Calculated properties

r²SCAN+rVV10 predicts that Ba₂Zr₆BCl₁₇ [I4/m] has a bulk modulus K of 25 GPa.
r²SCAN gives the rhodium copper zinc boride Rh₅CuZn₂B₂ [P4/mbm] a V/N of 12.2 Å^3/atom.
r²SCAN+U predicts that NiSiF₆ [R-3] has a constant-volume specific heat capacity at 298 K of 0.739 J g⁻¹ K⁻¹.
r²SCAN with HSE06 band edges predicts that Li on the Mg site (Li_Mg) in ordered Mg₀.₂Zn₀.₈S [P3m1] (1a site at (0, 0, 0)) (remark: further charges may be stable) has an acceptor ionization energy (0/1-) of 0.48 eV and a (0/1-) acceptor level below the conduction band of 2.97 eV.
r²SCAN+rVV10 predicts that the barium protactinium plutonium arsenide Ba₃Pa₂PuAs₆ [C2/m] has a computed band gap Eg of 0.00 eV.
r²SCAN+rVV10 gives CrTi₃Se₆S₂ [C2/m] (element: Mg) a theoretical specific capacity for magnesium insertion of 71 mAh/g.
r²SCAN predicts that intermetallic MnRhIr₂ [P4/mmm] has a ⟨q_Bader⟩(Mn) of 1.00 e, a ⟨q_Bader⟩(Rh) of -0.14 e and a ⟨q_Bader⟩(Ir) of -0.43 e.
r²SCAN+SOC gives holes in the valence band of aluminum titanium oxide Al₄TiO₈ [C2/m] (remark: The holes are so heavy that they may hop rather than move in bands, which the calculation assumes) a maximum power factor divided by relaxation time at 300 K of 11 ×10¹⁰ W/(m K² s), a maximum power factor divided by relaxation time at 600 K of 19 ×10¹⁰ W/(m K² s) and a maximum power factor divided by relaxation time at 900 K of 25 ×10¹⁰ W/(m K² s).